Computed values

compound  symmetry  functional  unit cell volume [Å³]  number of atoms in the cell
CaCu3O4  Pm-3n  r²SCAN  171.0  16